First-principles data

With r²SCAN+rVV10, we obtain for monoclinic Ni3Sn4(001) grown on tetragonal AlInAs2(100) [zincblende (110)] (remark: this method failed a lab check: work of separation) a work of separation of 1.21 J/m². With r²SCAN, we obtain for KBa3NbO6 [R-3c] a quadrupole coupling size (Ba) of 95.7 MHz, a highest NQR line (Ba) of 47.9 MHz, a field gradient Vzz (Nb) of 1.35 ×10²¹ V/m², a field gradient's asymmetry (Nb) of 0.00, a quadrupole coupling size (Nb) of 10.5 MHz and a highest NQR line (Nb) of 1.75 MHz.